Simulation summary

CaSn2S4 (space group Ama2) / r2SCAN+rVV10 / heat of formation: -1.0 eV atom⁻¹
Lu3AlO6 (space group R-3) / DFT-HSE06 / heat of formation: -3.5 eV atom⁻¹
Ti3RhPd2 (space group Pmmm) / DFT-r2SCAN / heat of formation: -0.6 eV atom⁻¹
RbCuFe2Cl8 (space group C2/m) / r2SCAN+U+rVV10 / heat of formation: -1.2 eV atom⁻¹
TbZn2PN4 (space group I-42m) / DFT-r2SCAN / heat of formation: -0.9 eV atom⁻¹
Ba3GaO5 (space group I4/mcm) / DFT-r2SCAN / heat of formation: -2.5 eV atom⁻¹
CaSc2Si2 (space group I4/mmm) / DFT-r2SCAN / heat of formation: -0.5 eV atom⁻¹
Zr3TiP2Te4 (space group Pm) / r2SCAN+rVV10 (remark: doubtful: it includes the strain energy of another functional's geometry) / heat of formation: -1.2 eV atom⁻¹